Simulation summary

monoclinic Sr4PI5 (C2/m, no. 12) by r2SCAN → cell volume (Z = 2) 833.8 Å³, volume per atom 41.69 Å³
monoclinic Al6P5As (C2, no. 5) by r2SCAN+D3(BJ)-ATM → volume of the unit cell (24 atoms) 497.1 Å³